Calculated properties

RPBE predicts that Sc2LaAlO6 (R3) has a unit-cell volume (hexagonal axes) of 377.1 Å³, a number of formula units Z of 3 and a volume per atom of 12.57 Å³.